DFT results

Formula & Symmetry & observed & Theory & Result \\
\hline
rhombohedral AlZn₂PS₂ & R3m & - & DFT (PBE) & density 3.43 g/cm³; energy above competing phases 3 meV/atom; cohesive energy 3.30 eV/atom \\
RhNbO4 & I41md & - & DFT (PBE) & density 6.29 g/cm³; energy above competing phases 23 meV/atom; cohesive energy 6.04 eV/atom \\
NiAs-type MoN & P63/mmc & MoN (phase not stated): density = 9180 kg/m³ & DFT (PBE) & density 9.08 g/cm³; cohesive energy 6.18 eV/atom; states at Fermi level 0.47 per eV per atom \\
orthorhombic Al₆Co₃Ce & Pmma & - & DFT (r2SCAN) & density 5.26 g/cm³; energy above competing phases 75 meV/atom; cohesive energy 4.40 eV/atom; states at Fermi level 0.64 per eV per atom \\
orthorhombic AlSr₂LiSi₂ & Ibam & - & DFT (r2SCAN) & density 3.08 g/cm³; cohesive energy 3.51 eV/atom; states at Fermi level 0.044 per eV per atom \\
cubic NiCuV₆ & Pm3̄ & - & DFT (PBE) & density 6.902 g/cm³; mean distance to the nearest neighbour 2.392 Å; lattice constant a 4.687 Å; mean distance from the Cu site to its 12 nearest neighbours 2.626 Å \\
tetragonal Pd₂RbSb₂ & I4/mmm & - & DFT (r2SCAN) & density 6.42 g/cm³; cohesive energy 3.29 eV/atom; states at Fermi level 0.49 per eV per atom \\
orthorhombic AuK₂ & Pnma & - & DFT (r2SCAN) & density 4.00 g/cm³; energy above competing phases 49 meV/atom; cohesive energy 1.90 eV/atom; states at Fermi level 0.76 per eV per atom \\
orthorhombic V₂MnCdO₆ & Amm2 & - & r2SCAN+U & density 3.91 g/cm³ \\
Zr2TeSe & P-6m2 & - & optB86b-vdW & density 7.40 g/cm³; energy above competing phases 22 meV/atom; states at Fermi level 0.12 per eV per atom \\
rhombohedral HfGeN₂ & R3m & - & DFT (PBE) & density 8.05 g/cm³; energy above competing phases 338 meV/atom; cohesive energy 5.76 eV/atom \\
hexagonal LiK₂P & P6₃/mmc & - & r2SCAN+rVV10 & density 1.80 g/cm³; energy above competing phases 46 meV/atom; cohesive energy 2.22 eV/atom \\